## InPSeS$_3$ (P1)
r2SCAN+rVV10 results
24 component of the elastic stiffness tensor in Voigt notation: -2.5 GPa
25 component of the elastic stiffness tensor in Voigt notation: 2.1 GPa
26 component of the elastic stiffness tensor in Voigt notation: -2.1 GPa
34 component of the elastic stiffness tensor in Voigt notation: -1.6 GPa
35 component of the elastic stiffness tensor in Voigt notation: 2.2 GPa
36 component of the elastic stiffness tensor in Voigt notation: 0.9 GPa